First-principles data

Cu2ZnSiSeS3 (Cm) by GW (G0W0 from r2SCAN) → spectral weight of the quasiparticle peak at the VBM 0.72, quasi-particle pole strength at the conduction band bottom 0.79
FeAs2 (Pnnm) by GW (G0W0 from r2SCAN) → spectral weight of the quasiparticle peak at the VBM 0.68, quasi-particle pole strength at the conduction band bottom 0.68, computed SOC-corrected band gap 0.48 eV [expt.: band gap 0.22 eV (298 K)]